Calculated properties

Within r2SCAN+rVV10, FeNi2Bi [Pmna] is found to have a net magnetic moment of 4.21 μB per formula unit.
Within r2SCAN, orthorhombic Ru2Cu4Si [Ama2] is found to have a total spin moment of 0.00 μB/formula unit.
monoclinic PdICl [Pc] was studied in r2SCAN+rVV10, where its M_tot per f.u. equals 0.00 μB.
tetragonal Sc2Ni3IrGe4 [P4mm] was studied in r2SCAN (remark: the magnetic order is undecided), where its net moment equals 0.00 μB/formula unit.
tetragonal CsScO2 [I-42d] was studied in r2SCAN, where its net magnetic moment equals 0.00 μB/formula unit.
tetragonal RbCuF3 [I4/mcm] was studied in r2SCAN, where its magnetic moment per formula unit equals 0.00 μB.
rhombohedral BiMnO3 [R3] was studied in r2SCAN+U, where its net moment per formula unit equals 4.0 μB.
Within r2SCAN, orthorhombic Ag4Au3Cd4 [Immm] is found to have a magnetic moment of 0.00 μB/formula unit.
Within optB86b-vdW, CuPdTe3 [R3m] is found to have a net magnetic moment of 0.00 μB/formula unit.
rhombohedral LuHBr2 [R3m] was studied in r2SCAN+rVV10, where its magnetic moment equals 0.00 μB/formula unit.
tetragonal TiFeCo2P2 [I-42d] was studied in r2SCAN, where its magnetic moment equals 4.00 μB/formula unit.
ZnAl [P4/nmm] was studied in r2SCAN, where its net magnetic moment equals 0.00 μB per formula unit.
orthorhombic Li3CrF6 [Pna21] was studied in PBE0, where its total magnetic moment equals 0.00 μB per formula unit.
Within PBE, MnAg2Sn [Fm-3m] (remark: another spin order may be lower) is found to have a M_tot per f.u. of 4.20 μB.
tetragonal LuFeNO [P4/mmm] was studied in PBEsol+SOC (remark: another spin order may be lower), where its magnetic moment per formula unit equals 3.86 μB.
Within LDA, rhombohedral Pb2TeSe [R-3m] is found to have a magnetic moment of 0.00 μB/formula unit.
monoclinic Ti7GeO16 [Cm] was studied in r2SCAN, where its magnetic moment per formula unit equals 0.00 μB.
rhombohedral NiF3 [R-3c] was studied in PBEsol, where its magnetic moment per formula unit equals 1.0 μB.
Within r2SCAN+U, Cs5Co2O7 [P-1] is found to have a total spin moment of 0.00 μB/formula unit.
orthorhombic Mn3AsS2 [Immm] was studied in r2SCAN, where its total magnetic moment equals 0.00 μB per formula unit.
monoclinic TlCdVO4 [Cc] was studied in PBEsol, where its total spin moment equals 0.00 μB per formula unit.
tetragonal YFe11B [P4/nmm] was studied in r2SCAN, where its total spin moment per formula unit equals 27.79 μB.
Within r2SCAN+rVV10, CaAl2O4 [P21/m] is found to have a magnetic moment of 0.00 μB per formula unit.
Within r2SCAN, monoclinic KB2F7 [C2] is found to have a M_tot per f.u. of 0.00 μB.